Calculated properties

V3WCr in C2/m by r²SCAN => volume 13.3 Å³ per atom
Ba6Au2AsI3 in C2/m by r²SCAN+rVV10 => volume 41.1 Å³ per atom
ZrSn2F8 in C2/m by HSE06 => theoretical least direct gap 5.24 eV, theoretical band gap with spin-orbit coupling 4.85 eV, theoretical least direct gap with spin-orbit coupling 5.21 eV
Sc6N5 in C2/m by r²SCAN => elastic constant (C46) -7.8 GPa
AuScSnS3 in Pnma by r²SCAN => electronic permittivity 11.3, ionic permittivity 13.8, refractive index 3.37, birefringence 0.192, reflectance below the gap 0.294, electronic polarisability 24.8 Å³ per formula unit
AgAu4I5 in C2 by r²SCAN => net moment 0.00 μB per atom
Tb3Fe2Ni7 in R-3m, (0001)-oriented surface by r²SCAN => adsorption energy of whole CH4 in r2SCAN -0.16 eV
Hf4Zr3 in P6_3/m by r²SCAN => theoretical band gap 0.00 eV
MgScGaO4 in Imma, Li_Mg defect, optimal growth conditions for forming the defect by r²SCAN with HSE06 band edges (remark: further charges may be stable) => formation energy with Fermi level in mid gap 0.65 eV
MgCdTe2 in I-42d, Te on Cd's site by r²SCAN+rVV10 with HSE06 band edges (remark: further charges may be stable) => zero phonon line (hole capture at charge -2) 1.63 eV, relaxation energy (hole capture at charge -2) 0.37 eV, emission peak if radiative (hole capture at charge -2) 1.26 eV, emission width at 300 K (hole capture at charge -2) 0.33 eV
ScZr3P4 in P2/c by r²SCAN => nearest neighbours (Sc–P) 2.63 Å, nearest neighbours (Zr–P) 2.63 Å
Ba2ErSbO6 in Fm-3m, at 600 kelvin by r²SCAN => frequency below which heat is carried (50%) 81 cm-1, frequency below which heat is carried (90%) 212 cm-1